Simulation summary

| Formula | Symmetry | Case | Theory | Remark | Result |
|---|---|---|---|---|---|
| Cs3LiTi7O16 | P1 | Li on Ti's site, site 1a at 0.2 0.1 0.62, in the growth that favours it most | r²SCAN with HSE06 band edges | - | formation energy with Fermi level at valence band top (charge 0) 4.17 eV; formation energy with Fermi level at valence band top (charge -3) 8.17 eV |
| W₂AcYN₆ | C2/c, monoclinic | - | DFT-r2SCAN | - | field gradient Vzz (Y) 4.88 ×10²¹ V/m²; field gradient's asymmetry (Y) 0.73; field gradient Vzz (Ac) 35.1 ×10²¹ V/m²; field gradient's asymmetry (Ac) 0.50; field gradient Vzz (W) 15.5 ×10²¹ V/m²; field gradient's asymmetry (W) 0.39 |
| Se₉S₂ | C2, monoclinic | - | DFT-HSE06 | - | calculated least direct gap 2.61 eV; calculated band gap with spin-orbit coupling 2.50 eV; density 3.40 g/cm³; energy above competing phases 10 meV/atom |
| cubic ZrC(100) on a cubic ErAuSn(100) substrate | - | - | r²SCAN+rVV10 with HSE06 band edges | this method failed a lab check: a barrier's change between two metals on one substrate; 4f levels left out | electron barrier 0.214 eV; hole barrier -0.187 eV |
| BaZnIrO5 | C2/c | - | DFT-r2SCAN | - | electrons per atom (filled shells, O 2p) 5.0; band centre from the valence band top (filled shells, O 2p) -3.07 eV |
| Heusler SnZrRu₂ | - | - | DFT-HSE06 | - | calculated least direct gap 0.54 eV; calculated band gap with spin-orbit coupling 0.47 eV; calculated least direct gap with spin-orbit coupling 0.51 eV |
| Nb2WTiC4 | R3m | - | DFT-PBEsol | - | bulk modulus 323 GPa |
| LaLuSe3 | Pnma | - | DFT-r2SCAN | - | volume 28 Å³/atom |
| LiCs₂HSe | Amm2, orthorhombic | - | r²SCAN+rVV10 | - | volume 32 Å³/atom |
| SrHCl | P4/nmm, tetragonal | electrons | HSE06 with spin–orbit coupling | - | Seebeck coefficient at 600 K (doping 1e+18 per cm³) -506 μV/K; Seebeck coefficient at 600 K (doping 1e+19 per cm³) -310 μV/K; Seebeck coefficient at 600 K (doping 1e+20 per cm³) -133 μV/K |
| CuPt₂Rh₂ | C2/m, monoclinic | - | DFT-r2SCAN | - | field gradient Vzz (Rh) 2.48 ×10²¹ V/m²; field gradient's asymmetry (Rh) 0.87; field gradient Vzz (Cu) 0.68 ×10²¹ V/m²; field gradient's asymmetry (Cu) 0.03; quadrupole coupling size (Cu) 3.64 MHz; highest NQR line (Cu) 1.82 MHz |
| IrSrTeO₆ | P312, trigonal | - | DFT-r2SCAN | - | highest mode slope 5.1 cm-1/GPa; highest mode Gruneisen parameter 0.70; least Gruneisen parameter of modes from 50 cm-1 -0.05; bulk modulus 94 GPa |